First-principles data

crystal; space group; system; measured; method; result
Mg2B24C; P-4n2; hole carriers; -; HSE06 + SOC; "Seebeck coefficient at 600 K (doping 1e+18 per cm³) 715 μV/K; Seebeck coefficient at 600 K (doping 1e+19 per cm³) 517 μV/K; Seebeck coefficient at 600 K (doping 1e+20 per cm³) 321 μV/K; Seebeck coefficient at 600 K (doping 1e+21 per cm³) 133 μV/K"
RuCrO4; Cmmm; -; -; r2SCAN+U; "plasma frequency 2.58 eV; rms Fermi velocity 2.74 ×10⁵ m/s; resistivity times mean free path 21.5 ×10⁻¹⁶ Ω m²; lowest plasma frequency 2.33 eV; highest plasma frequency 2.79 eV; resistivity times mean free path along best axis 18.4 ×10⁻¹⁶ Ω m²"
quadruple perovskite Sn4Cu3SrO12(110) surface; -; 2 O termination above O; -; r²SCAN; "mean surface energy 1.51 J/m²; filled surface states above valence top 0.50 eV; empty surface states below conduction bottom 0.62 eV; mean tensile surface stress averaged over directions 1.8 N/m"
Pt(NH3)2Cl2; P-1; -; density = 3.74 g/cm³ (cis isomer), formation enthalpy = -467.4 kJ/mol (298 K, cis isomer); r2SCAN+rVV10; "energy above hull 44 meV/atom; cohesive energy 3.53 eV/atom; density 4.01 g/cm³; formation energy with spin-orbit coupling -0.580 eV/atom"
SnCa2; Pnma; -; -; r²SCAN; nearest neighbours (Ca–Sn) 3.14 Å
BiAsSe3; P21/m; -; -; HSE06; "calculated least direct gap 1.19 eV; calculated band gap with spin-orbit coupling 0.66 eV; calculated least direct gap with spin-orbit coupling 1.00 eV"
Pm-3m ErMg(110) on P63/mmc C(0001); -; -; -; r2SCAN+rVV10; "work of separation 0.98 J/m²; shortest distance across 2.48 Å; contact potential -0.48 eV"
Sn2Ca7GeN2; Cmmm; -; -; r²SCAN; "electrons per atom (filled shells, Sn 5s) 1.6; band centre from the Fermi level (filled shells, Sn 5s) -7.65 eV; electrons per atom (filled shells, Sn 5p) 3.6; band centre from the Fermi level (filled shells, Sn 5p) -2.40 eV; electrons per atom (filled shells, Ge 4s) 1.7; band centre from the Fermi level (filled shells, Ge 4s) -7.61 eV"
Nb2MnTe4; C2/m; -; -; r²SCAN; "shear modulus 29.7 GPa; Young's modulus 76.5 GPa; Poisson ratio 0.29; density 7.13 g/cm³; hydrostatic bulk modulus 59.5 GPa; universal anisotropy index 1.0"
AgPt2Sr6; P-31m; -; -; r²SCAN; "interband ε2 (3 eV) 3.4; interband ε2 (5 eV) 2.6"
In2GaF5; P4/mmm; -; -; r²SCAN; "elastic constant (C11) 44.8 GPa; elastic constant (C12) 6.7 GPa; elastic constant (C13) 22.9 GPa; elastic constant (C33) 100 GPa; elastic constant (C44) 5.5 GPa; elastic constant (C66) 4.8 GPa"
Bi2TeI; R-3m; -; -; r2SCAN+rVV10; energy of formation -0.29 eV per atom